Calculated properties

A15 V<sub>3</sub>Ge (space group Pm-3n) by PBEsol+DMFT → linear specific heat coefficient γ 23.920 mJ/(mol K²) [experiment: Sommerfeld coefficient 30 mJ/(mol K²)]
HfWMn<sub>4</sub> (space group F-43m), +1.5% [111] uniaxial strain by PBEsol+DMFT → linear specific heat coefficient γ 37.164 mJ/(mol K²)
Co<sub>4</sub>PtNi<sub>4</sub> (space group I4/mmm) by PBEsol+DMFT → linear specific heat coefficient γ 214.29 mJ/(mol K²)
AgTiSnS<sub>4</sub> (space group Imma), -2% [001] uniaxial strain by PBEsol+DMFT → linear specific heat coefficient γ 9.982 mJ/(mol K²)
V<sub>3</sub>Ta<sub>2</sub>Al (space group P4/mmm) by PBEsol+DMFT → linear specific heat coefficient γ 16.890 mJ/(mol K²)
FeCoPd<sub>2</sub>P<sub>2</sub> (space group P-4m2) by PBEsol+DMFT → linear specific heat coefficient γ 10.278 mJ/(mol K²)
Mg<sub>2</sub>CoZn<sub>2</sub>Cu (space group C2/m) by PBEsol+DMFT → linear specific heat coefficient γ 7.716 mJ/(mol K²)
LaRhAsF (space group P4/nmm), (101) slab, slab thickness = 10.9 Å by PBEsol+DMFT → linear specific heat coefficient γ 3.228 mJ/(mol K²)
Be<sub>5</sub>Ti (space group P6/mmm), constrained to the Be<sub>5</sub>Hf lattice by PBEsol+DMFT → linear specific heat coefficient γ 6.684 mJ/(mol K²)
V<sub>2</sub>AlC MAX phase (space group P6<sub>3</sub>/mmc) by PBEsol+DMFT → linear specific heat coefficient γ 7.368 mJ/(mol K²) [experiment: Sommerfeld coefficient 9.08 mJ/(mol K²) (MAX phase, low-temperature heat capacity)]
TiCoAl2 (space group R-3m), (11-20) surface, 4.1 Å film by PBEsol+DMFT → linear specific heat coefficient γ 41.92 mJ/(mol K²)
Mo<sub>2</sub>In<sub>2</sub>C (space group P6<sub>3</sub>/mmc), (0001)-plane biaxial strain: -1% by PBEsol+DMFT → linear specific heat coefficient γ 5.170 mJ/(mol K²)